Calculated properties

| crystal | space group | method | cell volume (Z = 4) [Å³] |
|---|---|---|---|
| orthorhombic NbOSi | Cmcm | r²SCAN | 151.6 |